DFT results

r2SCAN + SOC gives holes in La3Ga5HfO14 (P321) a (S²σ/τ)_max at room temperature of 15 ×10¹⁰ W/(m K² s), a (S²σ/τ)_max at T = 600 K of 16 ×10¹⁰ W/(m K² s) and a (S²σ/τ)_max at T = 900 K of 15 ×10¹⁰ W/(m K² s).

HSE06 + SOC predicts that electrons in MgPtAu2O4 (P2/m) has a (S²σ/τ)_max at room temperature of 9.8 ×10¹⁰ W/(m K² s), a (S²σ/τ)_max at T = 600 K of 30 ×10¹⁰ W/(m K² s) and a (S²σ/τ)_max at T = 900 K of 53 ×10¹⁰ W/(m K² s).

r2SCAN + SOC gives p-type conduction in Ge2Ta2O7 (Cmc21) a (S²σ/τ)_max at room temperature of 4.7 ×10¹⁰ W/(m K² s), a (S²σ/τ)_max at T = 600 K of 13 ×10¹⁰ W/(m K² s) and a (S²σ/τ)_max at T = 900 K of 19 ×10¹⁰ W/(m K² s).

r2SCAN + SOC predicts that p-type conduction in C7H7LaN2O8 (P-1) (remark: The holes are so heavy that they may hop rather than move in bands, which the calculation assumes) has a (S²σ/τ)_max at room temperature of 1.2 ×10¹⁰ W/(m K² s), a (S²σ/τ)_max at T = 600 K of 1.6 ×10¹⁰ W/(m K² s) and a (S²σ/τ)_max at T = 900 K of 2.4 ×10¹⁰ W/(m K² s).

HSE06 + SOC predicts that p-type conduction in CaMgGe (Pnma) has a (S²σ/τ)_max at room temperature of 5.3 ×10¹⁰ W/(m K² s) and a (S²σ/τ)_max at T = 900 K of 34 ×10¹⁰ W/(m K² s).

r2SCAN + SOC predicts that electrons as charge carriers in Cu2MgSiSe3S (Cm) has a (S²σ/τ)_max at room temperature of 3.1 ×10¹⁰ W/(m K² s), a (S²σ/τ)_max at T = 600 K of 13 ×10¹⁰ W/(m K² s) and a (S²σ/τ)_max at T = 900 K of 32 ×10¹⁰ W/(m K² s).

HSE06 + SOC predicts that p-type conduction in CdSiN2 (Pna21) has a (S²σ/τ)_max at room temperature of 14 ×10¹⁰ W/(m K² s), a (S²σ/τ)_max at T = 600 K of 38 ×10¹⁰ W/(m K² s) and a (S²σ/τ)_max at T = 900 K of 56 ×10¹⁰ W/(m K² s).

HSE06 + SOC gives p-type conduction in NbV3O10 (P-4m2) a (S²σ/τ)_max at room temperature of 6.1 ×10¹⁰ W/(m K² s), a (S²σ/τ)_max at T = 600 K of 14 ×10¹⁰ W/(m K² s) and a (S²σ/τ)_max at T = 900 K of 20 ×10¹⁰ W/(m K² s).

r2SCAN + SOC gives electrons as charge carriers in YbZnSn (P63mc) (remark: The undoped crystal's own electrons and holes change the coefficient by 10 μV/K or more up to 10²¹ per cm³ at 300 K, up to 10²¹ at 600 K and up to 10²¹ at 900 K, and the second set's often at heavier doping and lower temperature too. Those values hang on the overlap, and on giving electrons and holes the same relaxation time. r2SCAN can close a real gap) a (S²σ/τ)_max at room temperature of 27 ×10¹⁰ W/(m K² s), a (S²σ/τ)_max at T = 600 K of 57 ×10¹⁰ W/(m K² s) and a (S²σ/τ)_max at T = 900 K of 75 ×10¹⁰ W/(m K² s).

HSE06 + SOC predicts that electrons as charge carriers in ZnGa2Te2S2 (P1) has a peak τ-scaled power factor σS²/τ at room temperature under the constraint abs(S) ≥ 100 μV K⁻¹ of 6.9 ×10¹⁰ W/(m K² s) and a peak τ-scaled power factor σS²/τ at 600 K under the constraint abs(S) ≥ 100 μV K⁻¹ of 32 ×10¹⁰ W/(m K² s).

HSE06 + SOC gives p-type conduction in Ag2HgSI2 (Cmc21) a (S²σ/τ)_max at room temperature of 6.2 ×10¹⁰ W/(m K² s), a (S²σ/τ)_max at T = 600 K of 17 ×10¹⁰ W/(m K² s) and a (S²σ/τ)_max at T = 900 K of 24 ×10¹⁰ W/(m K² s).

HSE06 + SOC gives p-type conduction in chalcopyrite CuAlS2 a (S²σ/τ)_max at room temperature of 15 ×10¹⁰ W/(m K² s), a (S²σ/τ)_max at T = 600 K of 44 ×10¹⁰ W/(m K² s) and a (S²σ/τ)_max at T = 900 K of 63 ×10¹⁰ W/(m K² s).